Computed values

Formula & Space group & Theory & Remark & Result \\
\hline
Co2NiSi6 & P-3m1 & r2SCAN meta-GGA & - & net magnetic moment 0.00 μB per formula unit \\
Ni2CoSn & #225 & PW91 & another spin order may be lower & total spin moment per formula unit 1.46 μB \\